Calculated properties

K3NpBr6 (potassium neptunium bromide) (space group P21/c) / r2SCAN+rVV10 shifted to the HSE06 gap / refractive index at 589 nm for light polarized at 23° to a: 1.69 / refractive index at 56° from [001] at a wavelength of 589 nm: 1.70 / refractive index for 589 nm light polarised parallel to the b-axis: 1.71